Calculated properties

[r2SCAN+rVV10] a-Hf₀.₇₇Al₀.₁₂Ti₀.₁₁O₁.₉₄ (remark: a learned potential made the glass): vibrational entropy S_vib at room temperature = 2.32 k_B per atom, zero-point vibrational energy (ZPVE) = 70.9 meV/atom
[a learned potential, harmonic, at constant volume, on a structure that the potential relaxed and DFT didn't] CN₂Zn [#166]: lattice specific heat Cv at 298 K (harmonic phonons, ML potential) = 67.2 J/(mol K)